First-principles data

Sr2CuPdO4 (space group #11) / r2SCAN+rVV10 / volume of the unit cell (16 atoms): 232.0 Å³
CaPdSb (space group #216) / r²SCAN / cell volume V: 290.3 Å³ / number of atoms in the cell: 12
MgWO4 (space group I41/a) / GGA-PBEsol / unit cell volume: 259.4 Å³ / number of formula units Z: 4
Mg2Te3O8 (space group C2/c) / GGA-PBEsol / cell volume V: 749.4 Å³ / number of atoms in the cell: 52
HgSnSe (space group #67) / OFR2 / cell volume (12 atoms): 315.7 Å³ / volume per atom: 26.31 Å³
CaAl2O4 (space group #160) / r²SCAN / unit-cell volume (hexagonal axes): 1197 Å³ / number of formula units Z: 9
Fe6O7 (space group #1) / r2SCAN+U+rVV10 / cell volume: 280.0 Å³ / number of atoms in the cell: 26
BaO3 (space group #41) / r²SCAN / volume of the conventional unit cell: 267.8 Å³ / number of atoms in the cell: 16
SnHfO4 (space group Pmn21) / PET-OMat-S (machine-learned potential) / unit cell volume (12 atoms): 152.0 Å³
PtAu3 (space group #123) / HISS / unit cell volume: 67.27 Å³ / number of atoms in the cell: 4
GaF (space group #225) / r²SCAN / conventional cell volume (8 atoms): 140.2 Å³
NaZnSb (space group P4/nmm) / CHGNet 0.3.0 (machine-learned potential) / cell volume: 153.2 Å³ / number of formula units Z: 2
TlPbI3 (space group #63) / BEEF-vdW / unit cell volume: 912.8 Å³ / number of atoms in the cell: 20
NaGeP (space group #186) / r2SCAN+rVV10 / unit cell volume: 127.9 Å³ / number of atoms in the cell: 6
Tl2Ba2Ca3Cu4O12 (space group I4/mmm) / r²SCAN / cell volume (46 atoms): 629.3 Å³
AlAsO4 (space group #4) / r²SCAN / conventional cell volume (12 atoms): 196.5 Å³ / volume per atom: 16.37 Å³
Zr2SnSiO8 (space group #119) / MACE-MPA-0 (machine-learned potential) / unit cell volume: 303.1 Å³ / number of atoms in the cell: 24
Ti3InO6 (space group #146) / MACE-MPA-0 (machine-learned potential) / volume of the unit cell (hexagonal axes, Z = 3): 338.5 Å³
La3Zn3Al8 (space group #71) / r²SCAN / conventional cell volume (Z = 2): 577.1 Å³
Sc2O (space group P63mc) / MACE-MPA-0 (machine-learned potential) / unit cell volume: 94.06 Å³ / number of atoms in the cell: 6
LiPbNO (space group #160) / GGA-PBEsol / volume of the unit cell (hexagonal axes): 174.2 Å³ / number of formula units Z: 3 / volume per atom: 14.52 Å³
VTaCB (space group #187) / BEEF-vdW / unit cell volume (4 atoms): 50.85 Å³
NaLiZnP2O7 (space group #20) / r²SCAN / conventional cell volume (48 atoms): 590.4 Å³ / volume per atom: 12.30 Å³
NiAs-type NiS / CHGNet 0.3.0 (machine-learned potential) / unit-cell volume (4 atoms): 53.18 Å³ / volume per atom: 13.29 Å³
BaSrZn2SiGa (space group P3m1) / r2SCAN+SOC / unit cell volume (6 atoms): 157.3 Å³
K3Ba2Bi2H (space group #119) / r²SCAN / unit-cell volume (Z = 2): 613.1 Å³ / volume per atom: 38.32 Å³
FeRh4 (space group #87) / r²SCAN / cell volume: 135.2 Å³ / number of formula units Z: 2
MgZn2S3 (space group #9) / r²SCAN / conventional cell volume: 493.9 Å³ / number of atoms in the cell: 24
CaMg2Bi2 (space group #164) / PET-OMAD-S (machine-learned potential) / volume of the unit cell (Z = 1): 147.2 Å³
In3PAs2 (space group #156) / GFN1-xTB (tight binding) / volume of the unit cell (6 atoms): 165.1 Å³
FePd2Ni3 (space group #99) / EAM (force field) / unit cell volume (6 atoms): 74.98 Å³
Ba2CaCeGd2Cu2Ti2O14 (space group #99) / r2SCAN+U / cell volume V (Z = 1): 309.8 Å³ / volume per atom: 12.91 Å³